crystal & space group & method & result \\
\hline
Tl$_3$GeF$_7$ & Cm & r²SCAN+SOC & valence spin splitting 4 meV; conduction spin splitting 2 meV \\
lanthanum fluoride (LaF$_3$) & Pmmn & r²SCAN+SOC & valence spin splitting 0.00 meV; valence spin splitting coefficient α 0.00 eV Å; conduction spin splitting 0.00 meV; conduction spin splitting coefficient α 0.00 eV Å \\
barium indium gallium fluoride (BaInGaF$_6$) & P3m1 & r²SCAN+SOC & valence spin splitting 2 meV; conduction spin splitting 0.00 meV \\
Li$_6$Si$_2$O$_7$ & P$\bar{4}$2$_1$m & r²SCAN+SOC & valence spin splitting 0.00 meV; conduction spin splitting 0.00 meV \\